When HfTaNbCu in F-43m (on the lattice of HfTaNbIr) is calculated with OFR2, the DOS near EF (about ±0.2 eV) is 0.814 states/eV per atom and the mean Fermi velocity ⟨vF⟩ is 3.549 10⁵ m/s. We ran DFT-PBEsol on Sc2AgSn in Fm-3m and found that its DOS near EF (about ±0.2 eV) is 1.095 states/eV per atom, its mean Fermi velocity ⟨vF⟩ is 1.893 10⁵ m/s, its polycrystalline shear modulus in the Voigt-Reuss-Hill approximation is 29.38 GPa, its VRH-averaged elastic modulus E is 79.24 GPa, its c11 is 101.3 GPa and its c12 is 80.20 GPa. We ran DFT-HSE06 on the (1 0 0) MgIn₂Ga₂ surface in P4/mbm, No. 127 (10.8 Å film) and found that its DOS near EF (about ±0.2 eV) is 0.352 states/eV per atom. When MoPdNi₄ in F4̄3m, No. 216 is calculated with DFT-HSE06, the DOS near EF (about ±0.2 eV) is 0.535 states/eV per atom.